Q: What does r²SCAN+rVV10 give for C10H10Cl2Cr2N2O6 (space group P2_1/c, #14)?
A: The mean Bader charge (N) is -1.35 e, the mean Bader charge (H) is 0.23 e, the mean Bader charge (Cr) is 2.09 e, the mean Bader charge (C) is 0.22 e, the mean Bader charge (O) is -0.81 e and the mean Bader charge (Cl) is -0.54 e.

Q: What does r2SCAN meta-GGA give for LaPtCuAl2 (space group P4/nmm)?
A: The mean Bader charge (La) is 1.57 e, the mean Bader charge (Pt) is -3.20 e, the mean Bader charge (Cu) is -1.33 e and the mean Bader charge (Al) is 1.48 e.

Q: What does r2SCAN meta-GGA give for Nb4GeB (space group P4/mcc, #124)?
A: The mean Bader charge (Nb) is 0.65 e, the mean Bader charge (Ge) is -1.13 e and the mean Bader charge (B) is -1.48 e.

Q: What does r2SCAN meta-GGA give for Y2ScRhAl3Si2 (space group Amm2)?
A: The mean Bader charge (Y) is 1.58 e, the mean Bader charge (Sc) is 1.53 e, the mean Bader charge (Rh) is -3.54 e, the mean Bader charge (Al) is 1.23 e and the mean Bader charge (Si) is -2.42 e.